Within PBE+U, Ca3IrNiO7 (I4mm) (remark: another spin order may be lower) is found to have a total magnetic moment of 1.82 μB per formula unit.
Within HSE06+D3, TlSn2I5 (I4/mcm) is found to have a total magnetic moment of 0.00 μB per formula unit.
Within r²SCAN, intermetallic CaZnSn (F-43m) is found to have a total magnetic moment of 0.00 μB per formula unit.
Within r²SCAN, Ba3SiO (Pnma) is found to have a total magnetic moment of 0.00 μB per formula unit.
Within GGA-PBEsol, intermetallic VCr7Fe (Fmm2) (remark: another spin order may be lower) is found to have a total magnetic moment of 0.57 μB per formula unit.
the barium zinc oxide Ba3ZnO (I4/mcm) was studied in r²SCAN, where its total magnetic moment equals 0.00 μB per formula unit.
Within AM05, Fe4Ir8In3Ga (Pm-3m) (remark: another spin order may be lower) is found to have a total magnetic moment of 16.87 μB per formula unit.
the strontium indium nitride SrIn2N2 (R-3m) was studied in r²SCAN, where its total magnetic moment equals 0.00 μB per formula unit.
Within r²SCAN+rVV10, Rb2SiTe3 (C2/m) is found to have a total magnetic moment of 0.00 μB per formula unit.
Within r²SCAN, the zinc niobium sulfide ZnNb4S8 (F-43m) is found to have a total magnetic moment of 0.00 μB per formula unit.
Within r²SCAN+rVV10, intermetallic YRhNi2 (C2/m) (remark: another spin order may be lower) is found to have a total magnetic moment of 1.13 μB per formula unit.
Within r²SCAN+U, GaCrF6 (R-3) is found to have a total magnetic moment of 3.00 μB per formula unit.
Within revTPSS, intermetallic CoCu (P3m1) is found to have a total magnetic moment of 1.62 μB per formula unit.
Hf6Ge7Se7 (P4/nmm) was studied in r²SCAN+rVV10, where its total magnetic moment equals 0.00 μB per formula unit.
Within r²SCAN, D024 ZrPd3 is found to have a total magnetic moment of 0.00 μB per formula unit.
Within r²SCAN+D4, P8O17 (P1) is found to have a total magnetic moment of 0.00 μB per formula unit.
Within r²SCAN, the chromium iron germanide Cr3Fe3Ge2 (R32) (remark: another spin order may be lower) is found to have a total magnetic moment of 5.64 μB per formula unit.
Ag2InSbO6 (Pnma) was studied in r²SCAN+rVV10, where its total magnetic moment equals 0.00 μB per formula unit.
Within r²SCAN, the silver rhodium neptunium sulfide Ag3Rh2NpS6 (C2/m) is found to have a total magnetic moment of 0.00 μB per formula unit.
MoAs2 (Pa-3) was studied in DFT-LDA (remark: another spin order may be lower), where its total magnetic moment equals 1.97 μB per formula unit.
Within r²SCAN+rVV10, CsGeTaS5 (P-1) is found to have a total magnetic moment of 0.00 μB per formula unit.
the rubidium barium arsenide Rb2BaAs2 (R3m) was studied in HSE, where its total magnetic moment equals 0.00 μB per formula unit.
rutile VO2 (P42/mnm) was studied in MS-PBEl, where its total magnetic moment equals 1.00 μB per formula unit.
LaNiRhSbP (P4/nmm) was studied in r²SCAN, where its total magnetic moment equals 0.00 μB per formula unit.